Computed values

With r2SCAN, we obtain for GdCo3B2 (P6/mmm) a unit cell volume (Z = 1) of 65.16 Å³.
With r2SCAN, we obtain for Au4SnP10 (R3m) a unit cell volume (hexagonal axes) of 880.6 Å³ and a number of formula units Z of 3.
Calculations on Zr2NbRu3 (Cmmm) with r2SCAN yield a unit cell volume of 201.0 Å³ and a number of formula units Z of 2.
With PBE+U, we obtain for Cd3FeCoO6 (R-3c) a unit cell volume (hexagonal axes) of 838.2 Å³ and a number of atoms in the cell of 66.
Calculations on Ca2AgCuP2 (P-6m2) with r2SCAN yield a unit cell volume of 118.1 Å³ and a number of atoms in the cell of 6.
Calculations on Hf2Sn3O10 (Cmmm) with MACE-MPA-0 (machine-learned potential) yield a unit cell volume (60 atoms) of 758.9 Å³.
Calculations on CsCl-type OsAl with r2SCAN yield a unit cell volume (2 atoms) of 26.92 Å³ and a volume per atom of 13.46 Å³.
Calculations on AlScN2 (C2/m) with PBEsol yield a unit cell volume of 236.4 Å³ and a number of atoms in the cell of 24.
Calculations on Ba6Sr2Pt3P3 (R3) with r2SCAN yield a unit cell volume (hexagonal axes) of 1328 Å³, a number of formula units Z of 3 and a volume per atom of 31.62 Å³.
With r2SCAN, we obtain for LiYPtGe (F-43m) a unit cell volume of 271.0 Å³, a number of atoms in the cell of 16 and a volume per atom of 16.94 Å³.
Calculations on ZnHg4Se2Te3 (I-4m2) with N12 yield a unit cell volume of 631.7 Å³, a number of formula units Z of 2 and a volume per atom of 31.58 Å³.
Calculations on NaZnHCl2 (Pmmm) with PBEsol yield a unit cell volume of 84.11 Å³, a number of atoms in the cell of 5 and a volume per atom of 16.82 Å³.
With rVV10, we obtain for CdI2-type SnSe2 a unit cell volume (3 atoms) of 81.19 Å³.
Calculations on Zr3TiN4H4 (I4mm) with PET-MAD-S 1.6 (machine-learned potential) yield a unit cell volume of 271.1 Å³ and a number of formula units Z of 2.
With r2SCAN, we obtain for Cs3Pb3Bi (P-1) a unit cell volume of 716.2 Å³ and a number of atoms in the cell of 14.
Calculations on Pb3ZnS4 (Pmn2_1) with r2SCAN yield a unit cell volume of 406.2 Å³, a number of atoms in the cell of 16 and a volume per atom of 25.39 Å³.
With r2SCAN, we obtain for CaCo2SiAs (I4mm) a unit cell volume (10 atoms) of 153.7 Å³.
Calculations on Mg2NiPd (Fm-3m) with LDA yield a unit cell volume (16 atoms) of 226.0 Å³.
Calculations on Ni4CuAgAl6 (C2/m) with r2SCAN+rVV10 yield a unit cell volume of 301.0 Å³ and a number of formula units Z of 2.
With MACE-MPA-0 (machine-learned potential), we obtain for B2 TiCo a unit cell volume (Z = 1) of 26.54 Å³ and a volume per atom of 13.27 Å³.
Calculations on Al3InAs4 (P-43m) with PET-MAD-S 1.6 (machine-learned potential) yield a unit cell volume of 193.5 Å³ and a number of formula units Z of 1.
Calculations on RbKHg2As2 (P-3m1) with r2SCAN+rVV10 yield a unit cell volume of 180.8 Å³ and a number of formula units Z of 1.
Calculations on Na2HfSnSe4 (P2/m) with r2SCAN+rVV10 yield a unit cell volume (8 atoms) of 195.0 Å³.
With HSE06, we obtain for KTaSe2 (P6_3/mmc) a unit cell volume of 179.6 Å³ and a number of atoms in the cell of 8.